TlCu6Pd25S14 (space group Pm), (10-1)-oriented surface | DFT (r2SCAN) (remark: on the TlCuPd4 side of (10−1), next to Pd) | r2SCAN activation energy for dissociation of adsorbed H2 0.10 eV | H2 dissociation TS energy (r2SCAN) -0.62 eV